DFT results

## Ta₂Pt₉Ag (P4/mmm, no. 123)
r2SCAN results
volume-specific absorption cross-section σ_abs/V of a small sphere in H₂O (400–700 nm): 8.4 μm²/μm³
volume-specific absorption cross-section σ_abs/V of a small sphere in H₂O (700–1350 nm): 2.5 μm²/μm³

## TlCoCrF6 (Cm)
HSE06 results
calculated E_g^dir: 3.85 eV
calculated E_gap with SO coupling: 3.82 eV